Calculations on AlCoSc [P-62m] with DFT (r2SCAN) yield a cell volume of 140.6 Å³ and a number of formula units Z of 3.
With DFT (PBEsol), we obtain for AgCuTi2 [P4/mmm] a cell volume (Z = 1) of 60.05 Å³.
Calculations on Hg2Ag2GeO4 [I222] with HSEsol yield a cell volume of 270.5 Å³ and a number of atoms in the cell of 18.
Calculations on Sn2TlCs3Cl12 [P-4m2] with DFT (r2SCAN) yield a cell volume (18 atoms) of 556.6 Å³.
With hybrid DFT (HSE06), we obtain for Al2Ir [Fm-3m] a cell volume (Z = 4) of 200.1 Å³.
With PET-OMAD-S (machine-learned potential), we obtain for cadmium oxide [Fm-3m] a cell volume (Z = 4) of 103.7 Å³ and a volume per atom of 12.96 Å³.
With hybrid DFT (HSE06), we obtain for CuAuSn [I4/mmm] a cell volume of 219.3 Å³ and a number of formula units Z of 4.
Calculations on CdAuAgO2 [C2/c] with DFT (PBEsol) yield a cell volume of 347.1 Å³ and a number of atoms in the cell of 20.
With MS1, we obtain for Nb3Ir5 [Amm2] a cell volume of 241.1 Å³ and a number of atoms in the cell of 16.
Calculations on ZnPdCa [Imma] with PET-OMat-S (machine-learned potential) yield a cell volume (12 atoms) of 233.4 Å³.
Calculations on InHgNi3 [P63/mmc] with DFT (PBE) yield a cell volume of 308.6 Å³ and a number of atoms in the cell of 20.
Calculations on YMn26Co27 [Pm-3m] with DFT (r2SCAN) yield a cell volume of 632.9 Å³ and a number of atoms in the cell of 54.
With DFT (r2SCAN), we obtain for silver bismuth telluride [R-3m] a cell volume (hexagonal axes) of 355.4 Å³ and a number of formula units Z of 3.
Calculations on zuktamrurite (iron diphosphide) with DFT (PBEsol) yield a cell volume (6 atoms) of 74.47 Å³ and a volume per atom of 12.41 Å³.
Calculations on Sn7Ir5 [I4mm] with DFT (PBE) yield a cell volume (Z = 2) of 492.1 Å³.
With DFT (PBEsol), we obtain for Al2GaSrAs [P3m1] a cell volume (Z = 1) of 115.9 Å³.
With SevenNet-0 (machine-learned potential), we obtain for Mg2GeO4 [Cmc21] a cell volume of 272.3 Å³ and a number of formula units Z of 4.
Calculations on K2CaI4 [C2/m] with SevenNet-l3i5+D3(BJ) (machine-learned potential) (remark: doubtful: it relaxed to a cell whose proportions differ from the given one's by over 8%) yield a cell volume of 561.0 Å³, a number of atoms in the cell of 14 and a volume per atom of 40.07 Å³.
With DFT (r2SCAN), we obtain for Mn3W5 [P4/mmm] a cell volume of 116.7 Å³ and a number of atoms in the cell of 8.
Calculations on In3AlAsSb3 [R3m] with DFT (PBEsol) yield a cell volume (hexagonal axes) of 756.9 Å³ and a number of formula units Z of 3.
With DFT (PBEsol), we obtain for titanium tritelluride [P4/mmm] a cell volume of 109.8 Å³ and a number of atoms in the cell of 4.
With PET-OMat-S+D3(BJ) (machine-learned potential), we obtain for W4S3Se4Te [P3m1] a cell volume of 235.0 Å³ and a number of formula units Z of 1.
With DFT (r2SCAN), we obtain for Be12CuBa [Fm-3c] a cell volume of 1247 Å³ and a number of atoms in the cell of 112.
With PET-MAD-S 1.6 (machine-learned potential), we obtain for GaAlAs2 [Pmn21] a cell volume of 183.1 Å³ and a number of formula units Z of 2.
With hybrid DFT (HSE06), we obtain for Lu3B5O12 [Pmna] a cell volume of 724.0 Å³, a number of formula units Z of 4 and a volume per atom of 9.050 Å³.
Calculations on Ba3Sr3NbO8 [R-3m] with DFT (r2SCAN) yield a cell volume (hexagonal axes, 45 atoms) of 857.7 Å³ and a volume per atom of 19.06 Å³.
With DFT (r2SCAN), we obtain for Sn2GeSi [I-42d] a cell volume of 447.2 Å³, a number of formula units Z of 4 and a volume per atom of 27.95 Å³.
With DFT (LDA), we obtain for MoIn2O6 [I-42m] a cell volume of 222.1 Å³ and a number of atoms in the cell of 18.
With MACE-MPA-0 (machine-learned potential), we obtain for Ni3Sb4 [C2/m] a cell volume of 268.7 Å³ and a number of atoms in the cell of 14.
Calculations on SnAg5 [R32] with HSE03 yield a cell volume (hexagonal axes) of 335.7 Å³, a number of formula units Z of 3 and a volume per atom of 18.65 Å³.
With DFT (r2SCAN), we obtain for ZnTa5 [P-62m] a cell volume (6 atoms) of 106.5 Å³ and a volume per atom of 17.76 Å³.
Calculations on Rb2KInI3Br [Pm] with DFT (PBEsol) yield a cell volume (Z = 1) of 344.2 Å³ and a volume per atom of 43.03 Å³.